DFT results

compound & space group & case & functional & result & lab value \\
\hline
Be$_{2}$PN$_{3}$ & Cmc2$_{1}$ & ε = +1.5% along [001], all other strain components zero & GGA-PBEsol & lowest zone-centre optic mode frequency (negative when imaginary) 313.6 cm^-1; direction-averaged optical dielectric constant 4.698; direction-averaged n(0) 2.168 & - \\
dhcp Pd & - & -0.8% uniaxial strain parallel to [11$\bar{2}$0] & HSE & lowest zone-centre optic mode frequency (negative when imaginary) 14.08 cm^-1 & - \\
Hf2ZrRh & P4/mmm & +1.6% uniaxial strain along [110] & PET-MAD-S 1.6 (machine-learned potential) & lowest zone-centre optic mode frequency (negative when imaginary) 80.87 cm^-1 & - \\
NbMo$_{4}$ & R$\bar{3}$m & in the VMo$_{4}$ lattice & PET-OMat-S (machine-learned potential) & lowest zone-centre optic mode frequency (negative when imaginary) 216.5 cm^-1 & - \\
VP$_{4}$ & C2/c & biaxially strained by -2.4% in the (100) plane & r²SCAN & lowest zone-centre optic mode frequency (negative when imaginary) 164.8 cm^-1 & - \\
TiPdAl & P6$_{3}$/mmc & biaxially strained by +2% in the (0001) plane & GGA-PBEsol & lowest zone-centre optic mode frequency (negative when imaginary) -35.52 cm^-1 & - \\
Ba$_{2}$CaNbO$_{6}$ & C2/m & -1.5% uniaxial strain parallel to [100] & GGA-PBEsol & lowest zone-centre optic mode frequency (negative when imaginary) 45.85 cm^-1 & - \\
skippenite (Bi2Se2Te) & R-3m & - & r²SCAN+D3(BJ) & lowest zone-centre optic mode frequency (negative when imaginary) 42.26 cm^-1; directionally averaged lattice thermal conductivity κ$_{L}$ at 300 K 1.671 W/m-K; lattice thermal conductivity perpendicular to the c axis at 300 K 2.106 W/m-K; κ$_{ph}$ ∥ c at 300 K 0.801 W/m-K; isotropic average of the lattice thermal conductivity tensor at 300 K in the absence of isotopic disorder 1.678 W/m-K & thermal conductivity = 1.45 W/(m K) (n-type, conductivity 8.3e4 S/m), thermal conductivity = 1.45 W/(m K) (total, n-type), thermal conductivity = 1.45 W/(m K) (n-type) \\
AlOCl & Pmmn & - & r²SCAN+D3(BJ) & lowest zone-centre optic mode frequency (negative when imaginary) 132.0 cm^-1; directionally averaged lattice thermal conductivity κ$_{L}$ at 300 K 21.61 W/m-K; isotropic average of the lattice thermal conductivity tensor at 300 K in the absence of isotopic disorder 22.31 W/m-K & - \\
Pb$_{2}$MgS$_{2}$Se & P$\bar{3}$m1 & - & GGA-PBEsol & lowest zone-centre optic mode frequency (negative when imaginary) 50.62 cm^-1; directionally averaged lattice thermal conductivity κ$_{L}$ at 300 K 1.103 W/m-K; lattice thermal conductivity perpendicular to the c axis at 300 K 1.081 W/m-K; κ$_{ph}$ ∥ c at 300 K 1.146 W/m-K; isotropic average of the lattice thermal conductivity tensor at 300 K in the absence of isotopic disorder 1.105 W/m-K & - \\
Ti3TeO5 & P31m & - & HSE06+D3 & lowest zone-centre optic mode frequency (negative when imaginary) 94.29 cm^-1 & - \\
Cs$_{2}$PbF$_{2}$Br$_{2}$Cl$_{2}$ & Fmmm & - & PET-MAD-S 1.6 (machine-learned potential) & lowest zone-centre optic mode frequency (negative when imaginary) -38.51 cm^-1 & - \\